DFT results

| crystal | space group | functional | remark | result |
|---|---|---|---|---|
| scandium manganese fluoride (ScMnF5) | C2/c, #15 | r2SCAN | - | volume of the conventional unit cell (Z = 4) 395.2 Å³ |
| calcium gallium phosphide (Ca5Ga2P4) | Cmce, #64 | PET-OMat-S (machine-learned potential) | - | cell volume 1210 Å³; number of atoms in the cell 44; volume per atom 27.50 Å³ |
| barium silver telluride (Ba2Ag2Te3) | R-3m, #166 | SCAN | - | unit cell volume (hexagonal axes, 21 atoms) 726.0 Å³; volume per atom 34.57 Å³ |
| cadmium nitride (CdN3) | P21/c, #14 | r²SCAN+D3(BJ) | - | conventional cell volume (16 atoms) 236.0 Å³ |
| AlTlBiAsTe4 | P2/m, #10 | r2SCAN | - | cell volume (8 atoms) 244.1 Å³ |
| GeGa2Te4 | I-4m2, #119 | PBEsol | - | unit cell volume (Z = 2) 371.0 Å³; volume per atom 26.50 Å³ |
| Ag2CoSn | Fm-3m | MACE-MPA-0 (machine-learned potential) | - | cell volume V (16 atoms) 278.8 Å³; volume per atom 17.42 Å³ |
| titanium indium aluminum carbide (Ti4InAlC2) | P-6m2, #187 | PBE | - | unit cell volume (8 atoms) 116.9 Å³ |
| TiTaGe2Si2 | F222, #22 | r²SCAN+SOC | - | conventional cell volume 360.5 Å³; number of formula units Z 4 |
| Zr4Si5Se | Cmcm | r2SCAN | - | unit cell volume (Z = 4) 709.2 Å³ |
| Ta-W-Os compound TaWOs | P4mm, #99 | r2SCAN | - | unit cell volume 95.76 Å³; number of formula units Z 2 |
| lanthanum nickel hydride (La2NiH6) | P21/m, #11 | r2SCAN | - | volume of the unit cell 226.1 Å³; number of formula units Z 2 |
| Mo3Mn | P4/mmm | r2SCAN | - | unit cell volume 60.12 Å³; number of formula units Z 1 |
| mercury fluoride (HgF2) | Fm-3m, #225 | r²SCAN+rVV10 | - | unit-cell volume 168.6 Å³; number of atoms in the cell 12 |
| IrO3F | Imma, #74 | r²SCAN+rVV10 | - | unit cell volume (40 atoms) 519.2 Å³ |
| Cs2Sb2OTe3 | P1, #1 | MACE-MPA-0 (machine-learned potential) | - | conventional cell volume (8 atoms) 349.2 Å³ |
| Rb3CuO2 | P41212 | r²SCAN+rVV10 | - | cell volume 546.2 Å³; number of formula units Z 4; volume per atom 22.76 Å³ |
| Hf-Rh compound HfRh5 | Cmmm, #65 | r2SCAN | - | volume of the unit cell 175.7 Å³; number of atoms in the cell 12 |
| FeAsO4 | I41md | MS-B86bl | doubtful | unit cell volume 240.6 Å³; number of atoms in the cell 24 |
| Cu-Sn compound CuSn | Pm-3m, #221 | PBE | - | volume of the unit cell (Z = 1) 38.20 Å³ |
| ReRu | Pm-3m | PBEsol | - | volume of the unit cell 28.45 Å³; number of atoms in the cell 2 |
| Re-Pd-Al compound Re6PdAl3 | P4/mmm, #123 | PBE | - | unit-cell volume (10 atoms) 146.7 Å³ |
| Ba4Co3O10 | Cmce | r2SCAN | - | cell volume V 943.8 Å³; number of atoms in the cell 68 |
| Li2InAlSeS3 | Cm | PBEsol | - | volume of the conventional unit cell 344.0 Å³; number of formula units Z 2 |